DFT results

With r2SCAN meta-GGA, we obtain for wurtz-stannite Ag2CdSnS4 an average electronic dielectric constant of 6.60, a ⟨ε_static⟩ of 9.4, an average polar optical phonon energy ħω_po of 31 meV and a mean energy of the phonon modes ⟨Eph⟩ of 21 meV.

Calculations on orthorhombic Mg2Ir2Ga in #71 with r2SCAN meta-GGA yield a number of 5d electrons per iridium atom in filled states of 8.4, a centre of gravity of the occupied Ir 5d states with respect to the Fermi energy of -2.49 eV, a number of 4s electrons per gallium atom in filled states of 1.4, a centre of gravity of the occupied Ga 4s states with respect to the Fermi energy of -6.98 eV, a number of 4p electrons per gallium atom in filled states of 2.5 and a centre of gravity of the occupied Ga 4p states with respect to the Fermi energy of -3.78 eV.

Calculations on cubic PtPS in #198 with r2SCAN meta-GGA yield a reflectivity for light of wavelength 450 nm of 35 %, a reflectivity for light of wavelength 550 nm of 30 %, a reflectivity for light of wavelength 633 nm of 17 % and a reflectivity for light of wavelength 650 nm of 20 %.

Calculations on tetragonal MgTa4Ru5 in #123 with r2SCAN meta-GGA yield a number of 5d electrons per tantalum atom in filled states of 3.8, a centre of gravity of the occupied Ta 5d states with respect to the Fermi energy of -3.78 eV, a number of 4d electrons per ruthenium atom in filled states of 7.4 and a centre of gravity of the occupied Ru 4d states with respect to the Fermi energy of -3.43 eV.